Compound  Symmetry  Method  Result
Pt3Ag5  C2/m  r²SCAN  electrons per atom (filled shells, Pt 5d) 9.1; band centre from the Fermi level (filled shells, Pt 5d) -2.89 eV; electrons per atom (filled shells, Ag 4d) 9.9; band centre from the Fermi level (filled shells, Ag 4d) -4.65 eV
La4IrAu  P21/m  r²SCAN  electrons per atom (filled shells, Au 5d) 9.5; band centre from the Fermi level (filled shells, Au 5d) -5.02 eV
Cs3Cu2HgCl9  P-3m1  r2SCAN+U+rVV10  electrons per atom (filled shells, Cs 5p) 6.0; band centre from the Fermi level (filled shells, Cs 5p) -6.34 eV; electrons per atom (filled shells, Cu 3d) 9.5; band centre from the Fermi level (filled shells, Cu 3d) -2.81 eV; electrons per atom (filled shells, Hg 5d) 9.9; band centre from the Fermi level (filled shells, Hg 5d) -6.13 eV
Ba2PdCuAl4  Amm2  r²SCAN  electrons per atom (filled shells, Ba 5p) 6.0; band centre from the Fermi level (filled shells, Ba 5p) -13.89 eV; electrons per atom (filled shells, Pd 4d) 9.4; band centre from the Fermi level (filled shells, Pd 4d) -3.79 eV; electrons per atom (filled shells, Cu 3d) 9.7; band centre from the Fermi level (filled shells, Cu 3d) -3.58 eV
BaCa3Al8  R3m  r²SCAN  electrons per atom (filled shells, Ba 5p) 5.9; band centre from the Fermi level (filled shells, Ba 5p) -13.41 eV; electrons per atom (filled shells, Al 3p) 2.5; band centre from the Fermi level (filled shells, Al 3p) -2.68 eV
Na2LiBiBr6  R3  r2SCAN+rVV10  electrons per atom (filled shells, Bi 6s) 2.0; band centre from the valence band top (filled shells, Bi 6s) -9.14 eV; electrons per atom (filled shells, Bi 6p) 2.0; electrons per atom (filled shells, Br 4p) 5.5; band centre from the valence band top (filled shells, Br 4p) -1.33 eV
ScPtGaSi  C2/m  r²SCAN  electrons per atom (filled shells, Ga 4p) 2.4; band centre from the Fermi level (filled shells, Ga 4p) -4.18 eV; electrons per atom (filled shells, Si 3p) 3.0; band centre from the Fermi level (filled shells, Si 3p) -4.72 eV
strontium orthophosphate  Cmce  r²SCAN  electrons per atom (filled shells, P 3p) 1.0; band centre from the valence band top (filled shells, P 3p) -4.69 eV; electrons per atom (filled shells, O 2p) 5.1; band centre from the valence band top (filled shells, O 2p) -2.40 eV
Sc2InN  P63/mmc  r²SCAN  electrons per atom (filled shells, Sc 3d) 1.6; band centre from the Fermi level (filled shells, Sc 3d) -2.33 eV; electrons per atom (filled shells, In 5s) 1.2; band centre from the Fermi level (filled shells, In 5s) -5.19 eV; electrons per atom (filled shells, In 5p) 2.3; band centre from the Fermi level (filled shells, In 5p) -2.24 eV
Sr2Cu3Zn2  C2/m  r²SCAN  electrons per atom (filled shells, Cu 3d) 9.8; band centre from the Fermi level (filled shells, Cu 3d) -3.00 eV; electrons per atom (filled shells, Zn 3d) 10; band centre from the Fermi level (filled shells, Zn 3d) -7.50 eV
SrYbZn2O2S2  P3m1  r²SCAN  electrons per atom (filled shells, Yb 5d) 1.0; band centre from the Fermi level (filled shells, Yb 5d) -5.96 eV; band centre from the Fermi level (filled shells, Yb 4f) -0.12 eV; electrons per atom (filled shells, Zn 3d) 9.9; band centre from the Fermi level (filled shells, Zn 3d) -9.09 eV
CsRb2TeF  P4/mmm  r2SCAN+rVV10  electrons per atom (filled shells, Cs 5p) 5.9; band centre from the valence band top (filled shells, Cs 5p) -8.41 eV; electrons per atom (filled shells, Rb 4p) 6.0; band centre from the valence band top (filled shells, Rb 4p) -11.36 eV; electrons per atom (filled shells, Te 5s) 1.8; band centre from the valence band top (filled shells, Te 5s) -8.99 eV
Sr2Sn2N  P21/m  r2SCAN+rVV10  electrons per atom (filled shells, Sn 5s) 1.5; band centre from the Fermi level (filled shells, Sn 5s) -7.42 eV; electrons per atom (filled shells, Sn 5p) 3.0; band centre from the Fermi level (filled shells, Sn 5p) -2.49 eV; electrons per atom (filled shells, N 2p) 4.6; band centre from the Fermi level (filled shells, N 2p) -2.82 eV
monoclinic AlNbO4  C2/m  r²SCAN  electrons per atom (filled shells, Al 3p) 0.6; band centre from the valence band top (filled shells, Al 3p) -3.56 eV; electrons per atom (filled shells, Nb 4d) 2.5; band centre from the valence band top (filled shells, Nb 4d) -3.43 eV; electrons per atom (filled shells, O 2p) 4.9; band centre from the valence band top (filled shells, O 2p) -2.22 eV
CsGa3(SeO3)2F6  P63mc  r²SCAN  electrons per atom (filled shells, Se 4p) 2.1; band centre from the valence band top (filled shells, Se 4p) -3.92 eV; electrons per atom (filled shells, O 2p) 4.9; band centre from the valence band top (filled shells, O 2p) -1.95 eV; electrons per atom (filled shells, F 2p) 5.6; band centre from the valence band top (filled shells, F 2p) -3.29 eV
HfTa14Nb  Cmmm  r²SCAN  electrons per atom (filled shells, Hf 5d) 3.1; band centre from the Fermi level (filled shells, Hf 5d) -1.76 eV; electrons per atom (filled shells, Ta 5d) 4.0; band centre from the Fermi level (filled shells, Ta 5d) -1.69 eV; electrons per atom (filled shells, Nb 4d) 4.4; band centre from the Fermi level (filled shells, Nb 4d) -1.63 eV
Mg4IrPtGe2  P-6m2  r²SCAN  electrons per atom (filled shells, Ir 5d) 8.5; band centre from the Fermi level (filled shells, Ir 5d) -3.04 eV; electrons per atom (filled shells, Pt 5d) 9.2; band centre from the Fermi level (filled shells, Pt 5d) -4.32 eV; electrons per atom (filled shells, Ge 4s) 1.6; band centre from the Fermi level (filled shells, Ge 4s) -9.46 eV
Nb3TeI7  P3m1  r2SCAN+rVV10  electrons per atom (filled shells, I 5p) 5.1; band centre from the valence band top (filled shells, I 5p) -2.97 eV
Ba2NiZn3Ge4  P-4m2  r²SCAN  electrons per atom (filled shells, Ba 5p) 6.0; band centre from the Fermi level (filled shells, Ba 5p) -13.30 eV; electrons per atom (filled shells, Ni 3d) 8.9; band centre from the Fermi level (filled shells, Ni 3d) -1.42 eV; electrons per atom (filled shells, Zn 3d) 10; band centre from the Fermi level (filled shells, Zn 3d) -7.50 eV
Ti2Fe4GaAl  P4/mmm  r²SCAN  electrons per atom (filled shells, Ti 3d) 2.9; band centre from the Fermi level (filled shells, Ti 3d) -2.05 eV; electrons per atom (filled shells, Fe 3d) 6.9; band centre from the Fermi level (filled shells, Fe 3d) -1.80 eV; electrons per atom (filled shells, Ga 4s) 1.2; band centre from the Fermi level (filled shells, Ga 4s) -7.47 eV
thortveitite-type scandium disilicate  -  r²SCAN  electrons per atom (filled shells, Sc 3d) 1.1; band centre from the valence band top (filled shells, Sc 3d) -2.73 eV; electrons per atom (filled shells, Si 3p) 0.9; band centre from the valence band top (filled shells, Si 3p) -4.09 eV; electrons per atom (filled shells, O 2p) 5.1; band centre from the valence band top (filled shells, O 2p) -2.36 eV
Sb2SeBr  R-3m  r2SCAN+rVV10  electrons per atom (filled shells, Sb 5s) 1.9; band centre from the valence band top (filled shells, Sb 5s) -8.79 eV; electrons per atom (filled shells, Sb 5p) 2.7; electrons per atom (filled shells, Se 4p) 4.4; band centre from the valence band top (filled shells, Se 4p) -3.60 eV; electrons per atom (filled shells, Br 4p) 5.3
Tl2AgBrCl3  Amm2  r2SCAN+rVV10  electrons per atom (filled shells, Tl 6s) 2.0; band centre from the valence band top (filled shells, Tl 6s) -3.40 eV; electrons per atom (filled shells, Tl 6p) 0.8; electrons per atom (filled shells, Ag 4d) 9.5; band centre from the valence band top (filled shells, Ag 4d) -3.95 eV; electrons per atom (filled shells, Br 4p) 5.3
BaEuMgSb2  Cmc21  r2SCAN+rVV10  electrons per atom (filled shells, Ba 5p) 6.0; band centre from the Fermi level (filled shells, Ba 5p) -14.39 eV; electrons per atom (filled shells, Eu 5d) 1.7; electrons per atom (filled shells, Eu 4f) 6.9; band centre from the Fermi level (filled shells, Eu 4f) -0.25 eV; electrons per atom (filled shells, Sb 5s) 1.6